Calculated properties

1. stillwellite-type strontium borophosphate: G₀W₀@r²SCAN, before the exciton calculated G0W0 band gap without excitonic effects 8.97 eV
2. H3O3Pb (space group P1, triclinic): r²SCAN E_f -1.06 eV atom⁻¹
3. ordered CsBr2.25Cl0.75 (space group Pm, monoclinic), gap: HSE06, wavelength: 589, thickness: 500: r²SCAN+rVV10 with independent particles and HSE06's gap spread of the absorption onset energy E_onset between polarisations 0.33 eV, absorption coefficient at 589 nm 0.00 per μm, theoretical maximum solar cell efficiency for a film 500 nm thick 1.4 %, independent-particle electronic dielectric constant 3.95, Abbe number Vd 10.5
4. zinc indium sulfide (space group P21/m, monoclinic): G0W0 with spin-orbit coupling calculated energy band gap 2.81 eV [experiment: ZnIn2S4 (phase not stated): optical gap = 2.47 eV (powder, direct Tauc plot, sample DI-120 prepared at 120 C, diffuse reflectance)]